Q: What does DFT-r2SCAN give for monoclinic LaAu₂Sn₂ [No. 11]?
A: The calculated E_g^SOC is 0.00 eV.

Task: estimate the SevenNet-0 (machine-learned potential) result for monoclinic Ba₂Pd₂TeSe [No. 12].
Answer: K_0 54 GPa

Task: estimate the DFT (LDA) result for the (001) surface of Sc3Se2S [Immm] (22.8 Å film).
Answer: average DOS within approximately ±0.2 eV of the Fermi level 0.526 states/eV per atom

Q: What does DFT (LDA) give for a neutral missing Ca atom (v_Ca) in cubic Ca₆HfS₈ [No. 225] (calculated in a cell of 30 atoms)?
A: The calculated maximum gap around the Fermi energy is 2.134 eV and the calculated ε(lowest unoccupied) − ε(highest occupied) is 0.000 eV.